Calculations on As2 Eu1 La1 Pd2 (space group P-3m1) with r²SCAN yield a principal EFG component V_zz at the La site of -0.88 ×10²¹ V/m², a quadrupole asymmetry parameter for lanthanum of 0.05, a modulus of the lanthanum nuclear quadrupole coupling e²Qq/h of 4.40 MHz, a highest-frequency La NQR line of 0.944 MHz, a principal EFG component V_zz at the Eu site of -2.36 ×10²¹ V/m² and a quadrupole asymmetry parameter for europium of 0.12.